Simulation summary

1. Ag5PdSn2 [Pm]: DFT (PBEsol) cell volume 141.2 Å³, number of atoms in the cell 8
2. EuBi2O4I [P4/mmm]: MACE-MPA-0 (machine-learned potential) cell volume 155.6 Å³, number of atoms in the cell 8
3. FeTe [I4/m]: DFT (r2SCAN) cell volume 358.0 Å³, number of atoms in the cell 16
4. LiPtAs [P2_13]: DFT (r2SCAN) cell volume (12 atoms) 222.8 Å³
5. vacancy-ordered double perovskite Tl2HfCl6: DFT (PBE) cell volume 1087 Å³, number of atoms in the cell 36, volume per atom 30.19 Å³
6. Tl2TiCl6 [Fm-3m]: r2SCAN+rVV10 cell volume 915.1 Å³, number of atoms in the cell 36, volume per atom 25.42 Å³
7. YAlPAs [R3m]: DFT (LDA) cell volume (hexagonal axes) 304.7 Å³, number of formula units Z 3
8. ordered Mg0.5Zn0.5SnP1.5Sb0.5 [P1]: DFT (PBEsol) cell volume 203.9 Å³, number of atoms in the cell 8
9. Y2ScAsN4 [Pmm2]: DFT (PBE) cell volume 124.9 Å³, number of formula units Z 1, volume per atom 15.61 Å³
10. YSc5In2N8 [R3m]: DFT (PBE) cell volume (hexagonal axes, 48 atoms) 588.8 Å³, volume per atom 12.27 Å³
11. Ti5WB9 [Cmcm]: DFT (r2SCAN) cell volume 553.8 Å³, number of atoms in the cell 60
12. Cs4PtSn9 [Cmme]: r2SCAN+rVV10 cell volume 2446 Å³, number of formula units Z 4
13. CdP2 [Pna21]: DFT (r2SCAN) cell volume 280.2 Å³, number of formula units Z 4, volume per atom 23.35 Å³
14. Sr2Ge [Fm-3m]: PET-OMat-S (machine-learned potential) cell volume 453.6 Å³, number of atoms in the cell 12
15. VNbO4 [Cmmm]: revPBE cell volume 136.1 Å³, number of formula units Z 2, volume per atom 11.34 Å³
16. H4P2O2 [P1]: r2SCAN+D4 cell volume (Z = 1) 91.68 Å³
17. BaIrGe3 [I4mm]: DFT (r2SCAN) cell volume (Z = 2) 213.2 Å³
18. W3Ag [Cmmm]: MACE-MPA-0 (machine-learned potential) cell volume (8 atoms) 130.5 Å³, volume per atom 16.32 Å³
19. RuCo3Si8 [R-3m]: GFN1-xTB (tight binding) cell volume (hexagonal axes, Z = 3) 518.3 Å³
20. FePd5 [Cmmm]: DFT (r2SCAN) cell volume (Z = 2) 175.2 Å³
21. SnGeSi6 [Cm]: PET-OMat-S (machine-learned potential) cell volume 359.3 Å³, number of formula units Z 2
22. Sc3InYN5 [I4mm]: PET-OMAD-S (machine-learned potential) cell volume 242.5 Å³, number of atoms in the cell 20
23. RbI3 [I4/mmm]: DFT (PBEsol) cell volume (Z = 2) 326.6 Å³
24. ZrP2O7 [Pnnm]: DFT (r2SCAN) cell volume 313.2 Å³, number of atoms in the cell 20